DFT results

When Ga<sub>19</sub>Ge<sub>27</sub>S<sub>54</sub> glass is calculated with r2SCAN with HSE06's shift (remark: a learned potential made the glass), the refractive index at 1550 nm is 2.689. We ran r2SCAN+SOC on hexagonal CoAuS<sub>2</sub> [P6<sub>3</sub>/mmc, No. 194] (remark: The undoped crystal's own electrons and holes change the coefficient by 10 μV/K or more up to 10¹⁹ per cm³ at 600 K and up to 10²⁰ at 900 K, and the second set's often at heavier doping and lower temperature too. Those values, of which some even have their sign reversed, hang on the gap, and on giving electrons and holes the same relaxation time. r2SCAN usually makes a gap too narrow. HSE06 gives these bands a gap of 1.17 eV) and found that its undoped carriers of each sign (300 K) is 8.4e+15 per cm³, its undoped carriers of each sign (600 K) is 2.1e+18 per cm³ and its undoped carriers of each sign (900 K) is 1.8e+19 per cm³. We ran a fit to the RPA's screening (on r2SCAN's bands) on monoclinic Bi<sub>2</sub>In<sub>4</sub>S<sub>9</sub> [P2<sub>1</sub>/m, No. 11] and found that its inverse range of the screening is 1.24 Å⁻¹. We ran DFT (r2SCAN) on tetragonal YZrCu<sub>4</sub>Si<sub>4</sub> [P4/mmm, No. 123] and found that its field gradient Vzz (Y) is 2.79 ×10²¹ V/m², its field gradient's asymmetry (Y) is 0.00, its field gradient Vzz (Zr) is 0.19 ×10²¹ V/m², its field gradient's asymmetry (Zr) is 0.00, its quadrupole coupling size (Zr) is 0.824 MHz and its highest NQR line (Zr) is 0.247 MHz.